DFT results

K3MnCrO8 (R3m), Ba on K's site, site 3a at 0 0 0.19
functional: hybrid DFT (HSE06)
remark: further charges may be stable
transition level above valence band (+1/0): 1.08 eV
transition level below conduction band (+1/0): 0.97 eV

Ac3I2O10 (I4/mmm)
functional: DFT (r2SCAN)
formation energy: -2.15 eV/atom

NbMo7 (R-3m), neutral Mo-on-Nb antisite, 32-atom cell
functional: DFT (r2SCAN)
density of states within about 0.4 eV of the Fermi level: 0.536 states/eV per atom

SrNi2Ge2 (I4/mmm)
functional: DFT (r2SCAN)
unscreened plasma energy of free electrons: 5.18 eV
least unscreened plasma energy over polarisations: 4.66 eV
lowest plasmon: 14.49 eV
sunlight absorbed by an opaque piece: 45 %
daylight through a 10 nm film: 36 %
width of hyperbolic range: 0.00 eV

AgCuAl2O4 (P-6m2), Al on Cu's site
functional: hybrid DFT (HSE06)
remark: further charges may be stable
transition level above valence band (+2/+1): 0.93 eV
transition level below conduction band (+2/+1): 1.41 eV
transition level above valence band (+1/0): 1.67 eV
transition level below conduction band (+1/0): 0.67 eV

copper aluminum disulfide (P-4m2)
functional: DFT (r2SCAN)
highest mode slope: 5.0 cm-1/GPa
highest mode Gruneisen parameter: 0.99
least Gruneisen parameter of modes from 50 cm-1: -0.4
bulk modulus: 90 GPa
observed: CuAlS2 (chalcopyrite, I-42d): bulk modulus = 99 GPa

Ba2Te3O8 (C2/c)
functional: r²SCAN+rVV10
elastic constant (C11): 44.8 GPa
elastic constant (C12): 14.1 GPa
elastic constant (C13): 7.1 GPa
elastic constant (C22): 13.9 GPa
elastic constant (C23): 8.8 GPa
elastic constant (C33): 36.6 GPa

ScZn2Ge (P4/mmm)
functional: DFT (r2SCAN)
electrons per atom (filled shells, Ge 4p): 3.5
band centre from the Fermi level (filled shells, Ge 4p): -3.32 eV

KNaCuP2O7 (P21/c)
functional: DFT (r2SCAN)
elastic constant (C11): 148 GPa
elastic constant (C12): 30.3 GPa
elastic constant (C13): 34.7 GPa
elastic constant (C22): 49.4 GPa
elastic constant (C23): 21.3 GPa
elastic constant (C33): 62.2 GPa

Y2NiIrSi4 (Amm2)
functional: DFT (r2SCAN)
states at the Fermi level per eV per atom of its element (Y 4d): 0.50
states at the Fermi level per eV per atom of its element (Ni 3d): 0.32
states at the Fermi level per eV per atom of its element (Ir 5d): 0.31
states at the Fermi level per eV per atom of its element (Si 3p): 0.23

CdBe5Se6 (R3)
functional: a thermal average over PBEsol's bands (fitted to HSE06's, with spin-orbit coupling)
holes' conductivity mass on HSE06's bands: 0.658 mₑ

NiAg2Cu5 (Pmmm)
functional: r²SCAN-L
calculated band gap: 0.00 eV